First-principles data

formula, space group, system, method, remark, result
Hf2Zn2C, R-3m, -, r2SCAN, -, spectral width of the hyperbolic regime 0.02 eV; average imaginary part of the interband relative permittivity (800–2500 nm) 39
Sr2RhPdGa4, Amm2, -, r2SCAN, -, spectral width of the hyperbolic regime 0.00 eV; average imaginary part of the interband relative permittivity (800–2500 nm) 34
NaGeWO5, C2/c, -, r2SCAN+U, -, E_above_hull 14 meV atom⁻¹; theoretical density 5.87 g cm⁻³
In3AlP2As2, Amm2, "+1.5% [001] uniaxial strain, lateral dimensions fixed", PBEsol, -, lowest zone-center optical phonon frequency (negative if imaginary) 44.28 cm-1
BaCaBi2O4I2, Amm2, -, PBEsol, doubtful: two programs disagree under PBEsol, hole effective mass m_h* harmonically averaged over directions 0.911 m0
trigonal Sb2Te(0001)/hexagonal InGaO3(0001), -, -, r2SCAN+rVV10, -, d_min (film–substrate) 2.57 Å; interface dipole potential -0.39 eV
HfZr2RhAu2Al3, Amm2, -, r2SCAN, -, hafnium electric field gradient (V_zz) -12.1 ×10²¹ V/m²; magnitude of the Hf quadrupole coupling constant 986 MHz; highest-frequency Hf NQR line 206 MHz; zirconium electric field gradient (V_zz) -5.37 ×10²¹ V/m²; quadrupole asymmetry parameter for zirconium 0.70
CePaN2, R-3m, -, r2SCAN, -, Pa 5f orbital occupancy per atom 1.5; Pa 5f-band center vs. E_F (occupied states) -2.20 eV; N 2p orbital occupancy per atom 3.8; N 2p-band center vs. E_F (occupied states) -3.77 eV
Rb2MnCl6, Fm-3m, -, r2SCAN+U+rVV10, -, quadrupole asymmetry parameter for chlorine 0.00; magnitude of the Cl quadrupole coupling constant 38.3 MHz; highest-frequency Cl NQR line 19.2 MHz
Ni2Be, Pnma, -, r2SCAN, the magnetic order is undecided, "maximum local magnetic moment 0.16 Bohr magnetons; μ_0M_s 0.09 T; abs((N_↑ − N_↓)/(N_↑ + N_↓)) at E_F 48 %; lowest energy among non-FM spin configurations, referenced to FM 0.0 meV per magnetic atom"
Pt2Ag2Zn, I4/mmm, -, HSE06, -, lowest zone-center optical phonon frequency (negative if imaginary) 66.08 cm-1
Ca4Sb2S, I-42d, holes, r2SCAN+SOC, -, Seebeck coefficient S at T = 300 K and doping concentration 1e+18 cm⁻³ 381 μV/K; Seebeck coefficient S at T = 300 K and doping concentration 1e+19 cm⁻³ 197 μV/K; Seebeck coefficient S at T = 300 K and doping concentration 1e+20 cm⁻³ 81 μV/K; Seebeck coefficient S at T = 300 K and doping concentration 1e+21 cm⁻³ 30 μV/K
orthorhombic YF3(101)/cubic CdF2(111) interface, -, -, r2SCAN+rVV10 with HSE06 band edges, -, VBO (YF3 − CdF2) -1.00 eV; CBO (YF3 − CdF2) 4.09 eV
Ag2Ga2SeS3, C2, -, r2SCAN+SOC, -, intrinsic conductivity normalised by the scattering time τ along the axis of highest σ at 900 K 0.0016 ×10¹⁸ per Ω m s; undoped conductivity-to-relaxation-time ratio in the second most conductive principal direction at 900 K 0.0014 ×10¹⁸ per Ω m s; undoped σ/τ along the least conducting axis at 900 K 0.0014 ×10¹⁸ per Ω m s
Ca4Bi6O13, Amm2, -, r2SCAN, -, mean atomic volume 16.3 A^3/atom
LaScHfIr2, I-4m2, -, r2SCAN, -, La 5d orbital occupancy per atom 2.1; La 5d-band center vs. E_F (occupied states) -2.55 eV; La 4f orbital occupancy per atom 0.2; La 4f-band center vs. E_F (occupied states) -2.18 eV; Sc 3d orbital occupancy per atom 1.8; Sc 3d-band center vs. E_F (occupied states) -2.35 eV